Computed values

r2SCAN+DMFT at 600 K with no U on the anions, paramagnetic, from the conductivity under 0.5 eV gives TiRuO₄ (Cmmm) a plasma energy of the conductivity under 0.5 eV by DMFT of 2.75 eV.